{"formula": "GaAl3N4", "sg": "P3m1", "xc": "DFT (PBE)", "volume of the unit cell [Å³]": 87.31, "number of atoms in the cell": 8, "volume per atom [Å³]": 10.91}
{"formula": "V5Co", "sg": "Cmmm", "xc": "DFT (PBEsol)", "cell volume V [Å³]": 147.8, "number of atoms in the cell": 12, "volume per atom [Å³]": 12.31}
{"formula": "TbPdGa2", "sg": "Cmcm", "xc": "DFT (r2SCAN)", "cell volume V [Å³]": 293.6, "number of atoms in the cell": 16, "volume per atom [Å³]": 18.35}
{"formula": "La3O3Se", "sg": "R-3", "xc": "DFT (r2SCAN)", "cell volume V (hexagonal axes) [Å³]": 921.9, "number of formula units Z": 6}
{"formula": "Ir4Co", "sg": "R-3m", "xc": "HISS", "unit cell volume (hexagonal axes) [Å³]": 205.0, "number of atoms in the cell": 15}
{"formula": "Ac2HgOsO8", "sg": "C2/m", "xc": "DFT (r2SCAN)", "unit cell volume (24 atoms) [Å³]": 384.7}
{"formula": "SrTa2Os2", "sg": "I4/mmm", "xc": "DFT (r2SCAN)", "cell volume V (10 atoms) [Å³]": 211.7}
{"formula": "CrP", "sg": "P63/mmc", "xc": "DFT (r2SCAN)", "volume of the unit cell (4 atoms) [Å³]": 58.20}